Formula & Symmetry & Method & Result \\
\hline
SnMgO2 & P4mm & r2SCAN+rVV10 & unit cell volume (4 atoms) 68.97 Å³; volume per atom 17.24 Å³ \\
CrB-type yttrium monosilicide & - & r²SCAN & cell volume V 173.6 Å³; number of atoms in the cell 8 \\
LaGa$_2$ & #191 & PET-OMat-S (machine-learned potential) & unit cell volume (Z = 1) 72.44 Å³ \\
NbTa$_3$O$_8$ & #71 & PET-OMat-S (machine-learned potential) & volume of the unit cell 289.8 Å³; number of formula units Z 2 \\
Li$_2$AuSn & #216 & rev-vdW-DF2 & unit cell volume (Z = 4) 281.1 Å³; volume per atom 17.57 Å³ \\
Rb2LiAlF6 & P-3m1 & mBEEF & unit cell volume (10 atoms) 149.4 Å³; volume per atom 14.94 Å³ \\
HgPt$_2$I$_6$ & #2 & r2SCAN+rVV10 & cell volume (Z = 1) 315.5 Å³ \\
Hg2GeSiP4 & I-4 & r²SCAN & volume of the unit cell 348.1 Å³; number of formula units Z 2; volume per atom 21.75 Å³ \\
Cd2SeTe & R3m & RPBE & conventional cell volume (hexagonal axes) 408.9 Å³; number of formula units Z 3 \\
theta-TaN & P-6m2 & PBEsol & cell volume V 21.31 Å³; number of formula units Z 1 \\
IrGe & #194 & PBEsol & unit cell volume (4 atoms) 64.02 Å³; volume per atom 16.01 Å³ \\
LuNi$_4$Au & #216 & r2SCAN-L & unit cell volume (Z = 4) 327.6 Å³ \\
antifluorite dipotassium telluride & - & SCAN & conventional cell volume 541.4 Å³; number of atoms in the cell 12 \\
perovskite caesium calcium hydride & #221 & r2SCAN-L & cell volume V 95.56 Å³; number of formula units Z 1; volume per atom 19.11 Å³ \\
LiLuSi$_2$O$_6$ & #148 & LDA & unit cell volume (hexagonal axes, Z = 3) 304.3 Å³; volume per atom 10.14 Å³ \\
SrTiIrAl & #216 & HSE06 & cell volume V 287.2 Å³; number of formula units Z 4; volume per atom 17.95 Å³ \\